Simulation summary

Formula	Symmetry	Theory	450 nm reflectance [%]	550 nm reflectance [%]	633 nm reflectance [%]	650 nm reflectance [%]
Tb3Cu4Sn4	Immm	r2SCAN	49	48	47	48
MnPtSb	#216	r2SCAN	40	34	25	24